{"compound": "rubidium lithium molybdate", "space_group": "#9", "system": "H in an interstitial position", "method": "r2SCAN with HSE06 band edges", "FWHM at 300 K of the luminescence from hole capture by a centre of charge 0 [eV]": 0.76}